Simulation summary

the β-(Al0.25Ga0.75)2O3/β-Al0.5In0.5GaO3 interface (substrate: β-Ga2O3(010)) was studied in a dielectric-dependent hybrid + spin-orbit coupling (remark: this method failed a lab check: barrier for holes), where its hole barrier from the first layer into the second equals -0.158 eV. the HgZnTe (Hg fraction 0.125)/In0.9375Ga0.0625P0.625Sb0.375 interface (substrate: GaSb(110)) was studied in HSE06 + spin-orbit coupling, where its hole barrier from the first layer into the second equals -0.143 eV, its calculated first layer's gap equals 1.599 eV and its calculated second layer's gap equals 0.534 eV. Within a dielectric-dependent hybrid + spin-orbit coupling, the BiScO3/Ba0.5Pb0.5TiO3 interface (substrate: Ba0.5Pb0.5TiO3(001)) is found to have a hole barrier from the first layer into the second of 0.075 eV, a calculated first layer's gap of 3.568 eV and a calculated second layer's gap of 2.553 eV. the InAlAs (In fraction 0.1875)/SiGe (Ge fraction 0.90625) interface (substrate: Ge(110)) was studied in HSE06 + spin-orbit coupling, where its hole barrier from the first layer into the second equals -0.935 eV, its calculated first layer's gap equals 1.777 eV and its calculated second layer's gap equals 0.749 eV. Within a dielectric-dependent hybrid + spin-orbit coupling, the SrHfO3/SrSnO3 interface (substrate: SrSnO3(001)) is found to have a hole barrier from the first layer into the second of 0.148 eV, a calculated first layer's gap of 6.391 eV and a calculated second layer's gap of 4.281 eV. the In0.625Ga0.375P0.5Sb0.5/In0.8125Ga0.1875P0.6875Sb0.3125 interface (substrate: GaSb(110)) was studied in HSE06 + spin-orbit coupling, where its hole barrier from the first layer into the second equals 0.094 eV and its calculated first layer's gap equals 0.552 eV. the LaLuO3/Ba0.5Sr0.5ZrO3 interface (substrate: LaLuO3(001)) was studied in a dielectric-dependent hybrid + spin-orbit coupling, where its hole barrier from the first layer into the second equals 0.673 eV, its calculated first layer's gap equals 6.562 eV and its calculated second layer's gap equals 5.488 eV. the La0.5Bi0.5LuO3/PbHfO3 interface (substrate: PbHfO3(001)) was studied in a dielectric-dependent hybrid + spin-orbit coupling, where its hole barrier from the first layer into the second equals 0.134 eV, its calculated first layer's gap equals 3.940 eV and its calculated second layer's gap equals 3.484 eV.